DFT results

We ran r²SCAN+rVV10 on K5H4Br (R-3m) and found that its average partial charge on potassium by Bader partitioning is 0.79 e, its average partial charge on hydrogen by Bader partitioning is -0.78 e and its average partial charge on bromine by Bader partitioning is -0.82 e.
We ran r²SCAN on orthorhombic Sc6Ru5Rh (Immm, orthorhombic) and found that its average partial charge on scandium by Bader partitioning is 1.49 e, its average partial charge on ruthenium by Bader partitioning is -1.49 e and its average partial charge on rhodium by Bader partitioning is -1.51 e.
We ran r²SCAN on Cu3Au-type Mn3Rh and found that its average partial charge on manganese by Bader partitioning is 0.40 e and its average partial charge on rhodium by Bader partitioning is -1.20 e.
We ran r²SCAN on ZrCoBN (P4/nmm) and found that its average partial charge on zirconium by Bader partitioning is 2.06 e, its average partial charge on cobalt by Bader partitioning is -0.27 e, its average partial charge on boron by Bader partitioning is 0.24 e and its average partial charge on nitrogen by Bader partitioning is -2.04 e.
We ran r²SCAN on tetragonal CaYPd (I4mm, tetragonal) and found that its average partial charge on calcium by Bader partitioning is 1.22 e, its average partial charge on yttrium by Bader partitioning is 0.91 e and its average partial charge on palladium by Bader partitioning is -2.13 e.
We ran r²SCAN on rhombohedral Ti2Ir3Ga2 (R-3m, rhombohedral) and found that its average partial charge on titanium by Bader partitioning is 1.58 e, its average partial charge on iridium by Bader partitioning is -1.41 e and its average partial charge on gallium by Bader partitioning is 0.53 e.
We ran r²SCAN+rVV10 on monoclinic Na2CeGeSe4 (P2/m, monoclinic) and found that its average partial charge on sodium by Bader partitioning is 0.85 e, its average partial charge on cerium by Bader partitioning is 1.83 e, its average partial charge on germanium by Bader partitioning is 0.79 e and its average partial charge on selenium by Bader partitioning is -1.08 e.
We ran r²SCAN+rVV10 on monoclinic Tl3AcBi2Te6 (C2/m, monoclinic) and found that its average partial charge on thallium by Bader partitioning is 0.46 e, its average partial charge on bismuth by Bader partitioning is 0.84 e, its average partial charge on actinium by Bader partitioning is 1.89 e and its average partial charge on tellurium by Bader partitioning is -0.82 e.
We ran r²SCAN on monoclinic Gd3SbO3 (C2/m, monoclinic) and found that its average partial charge on gadolinium by Bader partitioning is 1.97 e, its average partial charge on antimony by Bader partitioning is -1.67 e and its average partial charge on oxygen by Bader partitioning is -1.41 e.
We ran r²SCAN+U on triclinic CaNpO2(SeO3)2 (P-1, triclinic) and found that its average partial charge on calcium by Bader partitioning is 1.67 e, its average partial charge on neptunium by Bader partitioning is 2.93 e, its average partial charge on selenium by Bader partitioning is 2.09 e and its average partial charge on oxygen by Bader partitioning is -1.10 e.
We ran r²SCAN+U on Ca2HfVO6 (C2/m) and found that its average partial charge on calcium by Bader partitioning is 1.61 e, its average partial charge on hafnium by Bader partitioning is 2.65 e, its average partial charge on vanadium by Bader partitioning is 2.25 e and its average partial charge on oxygen by Bader partitioning is -1.35 e.
We ran r²SCAN on Zr4Co2N (Fd-3m) and found that its average partial charge on zirconium by Bader partitioning is 1.29 e, its average partial charge on cobalt by Bader partitioning is -1.62 e and its average partial charge on nitrogen by Bader partitioning is -1.91 e.
When TlIr2F11 (Ibam) is calculated with r²SCAN, the average partial charge on thallium by Bader partitioning is 0.98 e, the average partial charge on iridium by Bader partitioning is 2.51 e and the average partial charge on fluorine by Bader partitioning is -0.55 e.
We ran r²SCAN+rVV10 on Fr2NaCmI6 (Fm-3m) and found that its average partial charge on francium by Bader partitioning is 0.86 e, its average partial charge on sodium by Bader partitioning is 0.86 e, its Bader partial charge averaged over Cm sites is 1.79 e and its average partial charge on iodine by Bader partitioning is -0.73 e.
When Cs5Re3S7 (Cm) is calculated with r²SCAN+rVV10, the average partial charge on cesium by Bader partitioning is 0.79 e, the average partial charge on rhenium by Bader partitioning is 1.00 e and the average partial charge on sulfur by Bader partitioning is -0.99 e.
When tetragonal SmNi4Sn2 (I4/mcm, tetragonal) is calculated with r²SCAN, the average partial charge on samarium by Bader partitioning is 1.49 e, the average partial charge on nickel by Bader partitioning is -0.42 e and the average partial charge on tin by Bader partitioning is 0.10 e.
We ran r²SCAN on tetragonal HfAl8 (I4/mmm, tetragonal) and found that its average partial charge on hafnium by Bader partitioning is 0.64 e and its average partial charge on aluminum by Bader partitioning is -0.08 e.
We ran r²SCAN on Ca2Ag (P-62m) and found that its average partial charge on calcium by Bader partitioning is 1.23 e and its average partial charge on silver by Bader partitioning is -2.47 e.
We ran r²SCAN on cubic ScAg2Al (Fm-3m, cubic) and found that its average partial charge on scandium by Bader partitioning is 1.55 e, its average partial charge on silver by Bader partitioning is -1.10 e and its average partial charge on aluminum by Bader partitioning is 0.65 e.
We ran r²SCAN on Y2Si (P-62m) and found that its average partial charge on yttrium by Bader partitioning is 1.27 e and its average partial charge on silicon by Bader partitioning is -2.54 e.
We ran r²SCAN on triclinic Bi4V2O11 (P-1, triclinic) and found that its average partial charge on bismuth by Bader partitioning is 2.02 e, its average partial charge on vanadium by Bader partitioning is 2.26 e and its average partial charge on oxygen by Bader partitioning is -1.15 e.
We ran r²SCAN on orthorhombic Ni6CuB2 (Immm, orthorhombic) and found that its average partial charge on nickel by Bader partitioning is 0.07 e, its average partial charge on copper by Bader partitioning is -0.01 e and its average partial charge on boron by Bader partitioning is -0.22 e.
We ran r²SCAN on triclinic CaSi2O5 and found that its average partial charge on calcium by Bader partitioning is 1.63 e, its average partial charge on silicon by Bader partitioning is 3.33 e and its average partial charge on oxygen by Bader partitioning is -1.66 e.
We ran r²SCAN on Ag2Au9Zn (P4/mmm) and found that its average partial charge on silver by Bader partitioning is 0.29 e, its average partial charge on gold by Bader partitioning is -0.14 e and its average partial charge on zinc by Bader partitioning is 0.72 e.